La5Se6 (C2/m)
functional: r2SCAN+rVV10
elastic constant (C44): 46.5 GPa
elastic constant (C55): 46.7 GPa
elastic constant (C66): 31.6 GPa
elastic constant (C15): -21.4 GPa
elastic constant (C25): 20.1 GPa
elastic constant (C35): -0.7 GPa

Pd2PtSn4 (R-3m)
functional: r²SCAN
bulk modulus: 109 GPa

K2Fe(SO4)2·6H2O Tutton salt
functional: r2SCAN+U
shear modulus: 11.1 GPa
Young's modulus: 29.2 GPa
Poisson ratio: 0.32
density: 2.20 g/cm³
hydrostatic bulk modulus: 26.8 GPa
universal anisotropy index: 0.32
experimental value: density = 2.169 g/cm³ (monoclinic)

TlICl4 (Fddd)
functional: r2SCAN+rVV10 shifted to the HSE06 gap
refractive index at long wavelengths: 2.15
electronic permittivity: 4.63
refractive index at 589 nm: 2.29
birefringence at long wavelengths: 0.594
birefringence at 589 nm: 0.731
Abbe number: 11

CrBa2SbO6 (C2/m), in the Sr2CrSbO6 lattice
functional: PET-OMat-S (machine-learned potential)
lowest optical phonon at the zone centre (negative if imaginary): 134.1 cm⁻¹

ordered GeTe0.75Se0.25 (R3m), V_{Se} center, defect formation energy minimized over growth conditions
functional: r2SCAN+rVV10 with HSE06 band edges
formation energy with Fermi level at valence band top (charge +2): 1.36 eV
formation energy with Fermi level at valence band top (charge +1): 1.42 eV
formation energy with Fermi level at valence band top (charge 0): 1.35 eV

KCs2AsCl6 (Fm-3m)
functional: HSE
calculated band gap: 4.3 eV

Mn2AgS4 (P2/m)
functional: r²SCAN
electrons per atom (filled shells, Ag 4d): 9.8
band centre from the Fermi level (filled shells, Ag 4d): -3.92 eV
electrons per atom (filled shells, Mn 3d): 5.2
band centre from the Fermi level (filled shells, Mn 3d): -3.86 eV
electrons per atom (filled shells, S 3p): 4.7
band centre from the Fermi level (filled shells, S 3p): -3.72 eV

ScY5 (Cm)
functional: r²SCAN
electrons outside the atoms per formula unit: 0.48

alpha-SnO (P4/nmm), -3% uniaxial strain along [110], other dimensions held
functional: rVV10
energy relative to the unstrained cell: 8.874 meV/atom
uniaxial stress, positive in tension: -5.172 GPa

Nb2Ir2In (P4/mbm), Ge substituting for In, 1 in 6
functional: r2SCAN+D3(BJ)
density of states within about 0.4 eV of the Fermi level: 0.481 states/eV per atom

Ni2Y5Te2 (Cmcm)
functional: r2SCAN+rVV10
field gradient Vzz (Te): 4.27 ×10²¹ V/m²
field gradient's asymmetry (Te): 0.17